r²SCAN+rVV10 run on monoclinic Tl3AsBr6 in P2_1/c finished: energy above hull = 26 meV/atom, cohesive energy = 2.65 eV/atom, density = 5.94 g/cm³, formation energy with spin-orbit coupling = -0.693 eV/atom
r²SCAN+rVV10 run on cubic ThTe(110)/tetragonal Ga2AsP(100) [zincblende (110)] interface (remark: this method failed a lab check: work of separation) finished: work of separation = 1.84 J/m²
DFT (PBEsol) run on rhombohedral BaCaF2 in R-3m finished: lowest optical phonon at the zone centre (negative if imaginary) = 106.0 cm⁻¹
r²SCAN+rVV10 run on rhombohedral Sb3Se2 in R-3m finished: field gradient Vzz (Se) = 2.51 ×10²¹ V/m², field gradient's asymmetry (Se) = 0.00
G0W0 with spin-orbit coupling run on rhombohedral MgHgSeS in R3m finished: theoretical band gap = 1.39 eV
DFT (r2SCAN) run on tetragonal SrCaF4 in P4/mmm, at 300 K finished: median free path (heat carriers) = 14 nm, median speed (heat carriers) = 3.0 km/s, median lifetime (heat carriers) = 4.4 ps
DFT (PBEsol) run on ZrTa2 in P63/mmc, (10-10) surface, 4.8 Å film finished: surface energy = 2.19 J/m²
DFT (r2SCAN) run on monoclinic Sc6BiP2Te3 in C2/m finished: mean Bader basin volume (Sc) = 11.9 Å³, mean Bader basin volume (Bi) = 37.3 Å³, mean Bader basin volume (P) = 29.9 Å³, mean Bader basin volume (Te) = 37.5 Å³
r²SCAN+U run on Li5PuO5 in C2/m finished: energy of formation = -2.43 eV per atom
r²SCAN+U run on Sr4Mn3Ge3O15 in P63/m finished: log moment slope with log volume = 0.29, hydrostatic bulk modulus = 106 GPa
DFT (r2SCAN) run on tetragonal ScZrNi2Sb2 in I-42d finished: electrons per atom (filled shells, Sb 5s) = 1.5, band centre from the Fermi level (filled shells, Sb 5s) = -11.11 eV, electrons per atom (filled shells, Sb 5p) = 3.8, band centre from the Fermi level (filled shells, Sb 5p) = -4.50 eV
DFT (r2SCAN) run on orthorhombic Sr3Mg3Sn8 in Immm finished: states at the Fermi level = 0.40 per eV per atom